First-principles data

Crystal & Space group & Theory & Result \\
\hline
orthorhombic Ca3(BO3)2 (tricalcium diborate) & Pnnm & r²SCAN & unit cell volume (22 atoms) 272.1 Å³; volume per atom 12.37 Å³ \\
trigonal K5RbAs2 & P3m1 & GGA-PBEsol & unit cell volume 298.1 Å³; number of formula units Z 1 \\
CrRu2 & Pnma & MACE-MPA-0 (machine-learned potential) & unit cell volume (12 atoms) 159.9 Å³; volume per atom 13.32 Å³ \\
orthorhombic AuY & Pnma & r²SCAN & unit cell volume 190.5 Å³; number of atoms in the cell 8 \\
orthorhombic Ge2N2O & Cmc21 & GGA-PBEsol & unit cell volume 277.3 Å³; number of atoms in the cell 20 \\
tetragonal Ru3Zr2Hf & P4/mmm & SevenNet-l3i5 (machine-learned potential) & unit cell volume 104.8 Å³; number of formula units Z 1 \\
orthorhombic ZnSm2BaO5 & Pnma & DFT-LDA & unit cell volume 499.7 Å³; number of formula units Z 4 \\
cubic PtScGe & F-43m & r²SCAN & unit cell volume 232.4 Å³; number of formula units Z 4 \\
Ti3AlP4 & P-6m2 & r²SCAN+rVV10 & unit cell volume 495.7 Å³; number of formula units Z 4 \\
rhombohedral V2Sc3MgLiN6 & R3m & r²SCAN & unit cell volume (hexagonal axes, 39 atoms) 399.0 Å³ \\
tetragonal KCoF3 (potassium cobalt trifluoride) & P4/mmm & SevenNet-l3i5 (machine-learned potential) & unit cell volume 68.61 Å³; number of formula units Z 1 \\
tetragonal Ni4Mo & I4/m & vdW-DF2 & unit cell volume (10 atoms) 125.7 Å³; volume per atom 12.57 Å³ \\
monoclinic MoSn7O16 & C2 & r²SCANh & unit cell volume (Z = 2) 561.6 Å³ \\
rhombohedral Cu3S2Se & R3m & GGA-PBEsol & unit cell volume (hexagonal axes) 318.6 Å³; number of formula units Z 3 \\
orthorhombic In4N3As & Pmm2 & GFN1-xTB (tight binding) & unit cell volume 152.9 Å³; number of atoms in the cell 8; volume per atom 19.11 Å³ \\
SOD-magnesia & - & SevenNet-l3i5 (machine-learned potential) & unit cell volume (12 atoms) 179.6 Å³ \\
EuMg2SiGe & Cmcm & GGA-PBEsol & unit cell volume 424.9 Å³; number of formula units Z 4 \\
Ag2HgGeTeS3 & Cm & MACE-MPA-0 (machine-learned potential) & unit cell volume 416.7 Å³; number of atoms in the cell 16 \\
tetragonal Zn2MgS2Se & I-4m2 & GGA-PBEsol & unit cell volume 256.3 Å³; number of formula units Z 2; volume per atom 21.36 Å³ \\
hexagonal Al6CuIr & P-6m2 & PET-OMat-S (machine-learned potential) & unit cell volume 125.4 Å³; number of atoms in the cell 8 \\
orthorhombic SrSi (strontium monosilicide) & Cmcm & GGA-PBEsol & unit cell volume (Z = 4) 213.9 Å³; volume per atom 26.74 Å³ \\
cubic SnCu4Mn & F-43m & r²SCAN & unit cell volume 332.2 Å³; number of formula units Z 4 \\
orthorhombic AuPdCa2 & Cmmm & DFT-LDA & unit cell volume (Z = 2) 167.7 Å³ \\
orthorhombic TiAsTe & Immm & r²SCAN+rVV10 & unit cell volume (Z = 4) 240.6 Å³ \\